{"formula": "CsCaCuH4", "sg": "P21/m", "xc": "r2SCAN", "∂E_g/∂p [meV/GPa]": 24.1, "calculated band gap volume deformation potential [eV]": -0.57, "calculated V(∂E_g^dir/∂V) [eV]": -0.60, "bulk modulus of elasticity [GPa]": 23.8}
{"formula": "F in an interstitial site at the interface between TiSi(101) and the Si(001) substrate", "case": "0.84×10¹⁴ cm⁻²", "xc": "r2SCAN", "remark": "another sort of site lies lower; an idealized interface; this method failed its lab check", "ΔE_seg (bulk Si → interface) [eV]": -1.25, "interface segregation energy with respect to a bulk-like site in TiSi [eV]": -1.99, "electron barrier change due to interface doping, Φ_Bn(doped) − Φ_Bn(clean) [eV]": 0.00}
{"formula": "tetragonal Rb2KTcO4", "sg": "I-4, tetragonal", "xc": "r2SCAN+D3(BJ)-ATM", "ε_s": 8.0}
{"formula": "orthorhombic Ca2MgSbBi", "sg": "Cmc21, orthorhombic", "xc": "r2SCAN+D4", "CBM effective mass [m0]": 0.30}